{"compound": "Ca3TeO6(010)", "space_group": "P21/c", "system": "terminated by O over O and CaO", "method": "DFT (r2SCAN)", "filled surface states above valence top [eV]": 1.18, "empty surface states below conduction bottom [eV]": 1.26, "tensile surface stress averaged over directions [N/m]": 0.2}
{"compound": "LiBrO4·H2O", "space_group": "C2/c", "system": "(101) surface, ending in half a plane of O over half a plane of O and H", "method": "DFT (r2SCAN)", "filled surface states above valence top [eV]": 0.37, "tensile surface stress averaged over directions [N/m]": 0.4}
{"compound": "BaPtO3(11-20)", "space_group": "P63mc", "system": "terminated by O over BaPtO", "method": "DFT (r2SCAN)", "filled surface states above valence top [eV]": 0.62, "tensile surface stress averaged over directions [N/m]": -0.2}
{"compound": "Bi3InMo2O12(010)", "space_group": "C2/c", "system": "terminated by 4 O over 2 Mo, Bi, 4 O (out of 6 O), 2 O (out of 6 O), 2 Bi, In and 2 O", "method": "DFT (r2SCAN)", "filled surface states above valence top [eV]": 0.38, "tensile surface stress averaged over directions [N/m]": 0.0}
{"compound": "ZnGaAlTe4(110)", "space_group": "I-4", "system": "terminated by a half layer of GaTe2 over Te", "method": "r2SCAN+rVV10", "filled surface states above valence top [eV]": 0.40, "tensile surface stress averaged over directions [N/m]": 0.3}
{"compound": "La(CO3)F(10-10)", "space_group": "P-62m", "system": "terminated by O over C", "method": "DFT (r2SCAN)", "filled surface states above valence top [eV]": 0.24, "tensile surface stress averaged over directions [N/m]": -0.1}
{"compound": "Cu2ZrF8(011)", "space_group": "I222", "system": "terminated by F over CuF", "method": "DFT (r2SCAN)", "filled surface states above valence top [eV]": 1.03, "tensile surface stress averaged over directions [N/m]": -0.1}
{"compound": "HfGeO4(101)", "space_group": "I41/a", "system": "terminated by O over Ge", "method": "DFT (r2SCAN)", "filled surface states above valence top [eV]": 0.90, "empty surface states below conduction bottom [eV]": 0.11, "tensile surface stress averaged over directions [N/m]": -0.9}
{"compound": "CuTi(PO4)2(011)", "space_group": "P21/m", "system": "terminated by a half layer of O over Cu, a half layer of O and P", "method": "DFT (r2SCAN)", "filled surface states above valence top [eV]": 0.32, "tensile surface stress averaged over directions [N/m]": -0.7}
{"compound": "LaAlH6(10-10)", "space_group": "R-3m", "system": "terminated by H over 2 H and LaAl", "method": "DFT (r2SCAN)", "filled surface states above valence top [eV]": 0.25, "tensile surface stress averaged over directions [N/m]": 0.8}
{"compound": "Ba7Zr(BO3)6(11-20)", "space_group": "R-3", "system": "terminated by a half layer of Ba2O2 over Ba", "method": "DFT (r2SCAN)", "filled surface states above valence top [eV]": 0.17, "tensile surface stress averaged over directions [N/m]": 0.7}
{"compound": "triclinic Mg2B2O5(01-1)", "system": "terminated by O over Mg", "method": "DFT (r2SCAN)", "filled surface states above valence top [eV]": 0.16, "empty surface states below conduction bottom [eV]": 0.35, "tensile surface stress averaged over directions [N/m]": 1.4}
{"compound": "CaGa2O4(110)", "space_group": "Pna21", "system": "terminated by a half layer of O over 2 O and Ga", "method": "DFT (r2SCAN)", "filled surface states above valence top [eV]": 0.95, "tensile surface stress averaged over directions [N/m]": 0.5}
{"compound": "MnAl2Te4(001)", "space_group": "I-42m", "system": "terminated by a half layer of Mn over 2 Te", "method": "r2SCAN+rVV10", "filled surface states above valence top [eV]": 0.84, "tensile surface stress averaged over directions [N/m]": 0.0}
{"compound": "Ca2CoWO6", "space_group": "P21/c", "system": "(10-1) surface, ending in O over O", "method": "r2SCAN+U", "filled surface states above valence top [eV]": 0.23, "tensile surface stress averaged over directions [N/m]": 0.2}
{"compound": "cubic Y2O3(111)", "space_group": "Ia-3", "system": "terminated by 3 O over 3 O and 3 O", "method": "DFT (r2SCAN)", "filled surface states above valence top [eV]": 0.52, "empty surface states below conduction bottom [eV]": 0.51, "tensile surface stress averaged over directions [N/m]": 0.8}